DFT results

Crystal & Theory & Vibrational entropy at 50 K [J/(mol K)] & Vibrational entropy at 100 K [J/(mol K)] & Vibrational entropy at 200 K [J/(mol K)] & Vibrational entropy at 298 K [J/(mol K)] & Vibrational entropy at 600 K [J/(mol K)] & Vibrational entropy at 1000 K [J/(mol K)] & experiment \\
\hline
ε-ferric oxide (Fe2O3) & r2SCAN+U & 3.5 & 18.0 & 56.0 & 90.0 & 164.5 & 225.5 & Fe2O3 (hematite, R-3c): standard entropy 87.4 J/(mol K) (298 K, internally consistent dataset, optimised value) \\